Calculated properties

Within DFT-r2SCAN, the Ti-Rh-Ga compound TiRh5Ga2 [I4/mmm] is found to have a main component Vzz of the EFG tensor at Ti of -0.43 ×10²¹ V/m², a η of the EFG at Ti of 0.00, a Ti quadrupolar coupling constant CQ (absolute value) of 2.55 MHz, a max. NQR freq. (Ti) of 0.546 MHz, a main component Vzz of the EFG tensor at Ga of -3.11 ×10²¹ V/m² and a η of the EFG at Ga of 0.00.
Na3Ce3SnS8 (sodium cerium tin sulfide) [R-3m] was studied in r2SCAN+rVV10, where its number of 5d electrons per cerium atom in filled states equals 1.8, its number of 5s electrons per tin atom in filled states equals 1.3, its normalized first moment of the occupied Sn 5s projected density of states about EF equals -8.15 eV and its number of 5p electrons per tin atom in filled states equals 1.9.
VSn2S3Se3 [R3] was studied in PBEsol+DMFT, where its maximum long-time d-shell magnetic moment in the paramagnetic phase equals 0.399 μB, its highest instantaneous on-site magnetic moment of the d electrons equals 1.834 μB and its quasiparticle mass enhancement equals 1.277.
Within DFT-r2SCAN, orthorhombic CaGeO3 perovskite is found to have a second-order elastic constant C44 of 134 GPa, a second-order elastic constant C55 of 95.5 GPa and a second-order elastic constant C66 of 150 GPa.
PtTeS on WS2 was studied in r2SCAN+rVV10, where its interlayer binding energy per unit area equals 16.3 meV/Å², its d_int equals 3.36 angstrom and its interface dipole equals 0.119 eV.
Within DFT-r2SCAN, Mn2RuGe (manganese ruthenium germanide) [F-43m] is found to have a ħω_p of 2.73 eV, a root mean square (RMS) electron velocity on the Fermi surface of 2.38 ×10⁵ m/s and a ρλ of 17.5 ×10⁻¹⁶ Ω m².
2H-BaNiO3 [P63/mmc] (+1% biaxial strain in the (0001) plane) was studied in PBEsol+DMFT, where its maximum long-time d-shell magnetic moment in the paramagnetic phase equals 0.000 μB and its highest instantaneous on-site magnetic moment of the d electrons equals 1.177 μB.
Within DFT-r2SCAN, HfZr2FeRh2Al3 [Amm2] is found to have an avg. Bader charge (Hf) of 1.56 e, an avg. Bader charge (Zr) of 1.53 e, an avg. Bader charge (Fe) of -2.69 e, an avg. Bader charge (Rh) of -2.51 e and an avg. Bader charge (Al) of 1.03 e.
Within DFT-r2SCAN, ZrRuSi (zirconium ruthenium silicide) [Pnma] is found to have a mean imaginary part of the interband dielectric function from 800 to 2500 nm of 30.
Within MS-B86bl, the (11-20) surface of Bi2Sb2Te3 [R-3m] (4.4 Å film) (remark: doubtful) is found to have a work function of 4.13 eV.
Within r2SCAN+U, Li4Co3Ti3Sn2O16 [Cm] is found to have a net spin moment of 0.04 μB/atom.
Within r2SCAN+rVV10, RbKTlCl3 (rubidium potassium thallium chloride) [P21/m] is found to have a hole effective mass at 6° from the a axis of 1.6 m₀, a hole effective mass along b of 5.2 m₀ and a hole effective mass at 6° from the normal to the ab plane of 12 m₀.
Rb3Na2I3Cl2 [I4/mmm] was studied in r2SCAN+rVV10, where its number of 4p electrons per rubidium atom in filled states equals 6.0, its centroid of the occupied Rb 4p PDOS (E_VBM = 0) equals -9.40 eV, its number of 5p electrons per iodine atom in filled states equals 5.7, its centroid of the occupied I 5p PDOS (E_VBM = 0) equals -0.42 eV, its number of 3p electrons per chlorine atom in filled states equals 5.8 and its centroid of the occupied Cl 3p PDOS (E_VBM = 0) equals -2.07 eV.
the InxGa1−xAs (x = 0.1875)/InxAl1−xP (x = 0.1875) heterojunction grown on GaAs(001) was studied in HSE06+SOC, where its CBO (In0.1875Al0.8125P relative to In0.1875Ga0.8125As) equals 0.0542 eV, its VBO (In0.1875Ga0.8125As relative to In0.1875Al0.8125P) equals 0.950 eV, its computed Eg(In0.1875Ga0.8125As) equals 1.03 eV and its computed Eg(In0.1875Al0.8125P) equals 2.04 eV.
SrMgZnF6 (strontium magnesium zinc fluoride) [P312] was studied in BEEF-vdW, where its volume equals 14.8 Å³/atom.
hexagonal C(0001) on a cubic perovskite RbCaF3(100) substrate was studied in r2SCAN+rVV10 with HSE06 band edges (remark: this method failed a lab check: a barrier's change between two metals on one substrate), where its Schottky barrier to the conduction band equals 4.99 eV and its Schottky barrier to the valence band equals 3.73 eV.